Within SevenNet-l3i5 (machine-learned potential), L12 Ni3Ge is found to have a cell volume of 45.38 Å³ and a number of formula units Z of 1. cubic NaK2P in Fm-3m, #225 was studied in DFT (PBEsol), where its unit cell volume (Z = 4) equals 464.0 Å³. Within r2SCAN meta-GGA, monoclinic KHf4Ta2N9 in C2/m, #12 is found to have a unit cell volume (Z = 2) of 500.5 Å³ and a volume per atom of 15.64 Å³. monoclinic AlGaSSe2 in Cc, #9 was studied in LAK, where its unit cell volume equals 502.5 Å³ and its number of formula units Z equals 4. Within r2SCAN meta-GGA, orthorhombic ordered ZnS0.4Se0.6 in Imm2, #44 is found to have a unit-cell volume (20 atoms) of 428.2 Å³. rhombohedral HgIn in R-3m, #166 was studied in DFT-LDA, where its cell volume V (hexagonal axes, 6 atoms) equals 142.9 Å³. Within DFT (PBEsol), monoclinic Ag2In2GeO6 in C2/m, #12 is found to have a unit-cell volume of 320.5 Å³, a number of formula units Z of 2 and a volume per atom of 14.57 Å³. Within DFT (PBE), hexagonal SmPdSb in P63mc, #186 is found to have a volume of the unit cell (6 atoms) of 141.4 Å³.